{"formula": "ScGe2SbSe5", "sg": "P3m1", "xc": "rVV10", "volume of the unit cell (Z = 1) [Å³]": 227.2}
{"formula": "NiCuCo2", "sg": "Cmmm", "xc": "PBEsol", "volume of the unit cell (Z = 2) [Å³]": 84.96}
{"formula": "C6H4BrN3O4", "sg": "P21/c", "xc": "r2SCAN+rVV10", "volume of the unit cell [Å³]": 794.2, "number of formula units Z": 4, "volume per atom [Å³]": 11.03}
{"formula": "TaTiSn2O6", "sg": "Pmm2", "xc": "rev-vdW-DF2", "volume of the unit cell (Z = 1) [Å³]": 129.7, "volume per atom [Å³]": 12.97}
{"formula": "WNi4", "sg": "I4/m", "xc": "PET-OMat-S (machine-learned potential)", "volume of the unit cell (10 atoms) [Å³]": 116.7}
{"formula": "Ni3PtAl8", "sg": "Pm-3m", "xc": "HISS", "volume of the unit cell [Å³]": 184.6, "number of atoms in the cell": 12}
{"formula": "L12 Ir3Ta", "sg": "Pm-3m", "xc": "PBEsol", "volume of the unit cell [Å³]": 58.65, "number of atoms in the cell": 4}
{"formula": "Na2LiP", "sg": "P63/mmc", "xc": "LAK", "volume of the unit cell [Å³]": 156.3, "number of formula units Z": 2, "volume per atom [Å³]": 19.54}
{"formula": "Zn2CuGeO4", "sg": "R3m", "xc": "PBE", "volume of the unit cell (hexagonal axes, Z = 3) [Å³]": 304.6, "volume per atom [Å³]": 12.69}
{"formula": "SrIrGe2", "sg": "R-3m", "xc": "HSE06", "volume of the unit cell (hexagonal axes) [Å³]": 254.0, "number of formula units Z": 3}
{"formula": "FeCr3B2", "sg": "Fdd2", "xc": "PBE", "volume of the unit cell (48 atoms) [Å³]": 439.2}
{"formula": "BiAgBa", "sg": "P63/mmc", "xc": "PBE", "volume of the unit cell [Å³]": 204.8, "number of formula units Z": 2}
{"formula": "Ag2SrSi2", "sg": "I4/mmm", "xc": "SevenNet-0 (machine-learned potential)", "volume of the unit cell (10 atoms) [Å³]": 206.5}
{"formula": "MnKCs2F6", "sg": "Fm-3m", "xc": "r2SCAN", "volume of the unit cell (40 atoms) [Å³]": 736.0, "volume per atom [Å³]": 18.40}
{"formula": "Gd2S3-type Sc2O3", "sg": "Pnma", "xc": "MACE-MPA-0 (machine-learned potential)", "volume of the unit cell (Z = 4) [Å³]": 212.5}
{"formula": "Hg3Tl2Se4", "sg": "C2/c", "xc": "B3LYP", "remark": "it relaxed far from the starting structure", "volume of the unit cell [Å³]": 1327, "number of atoms in the cell": 36}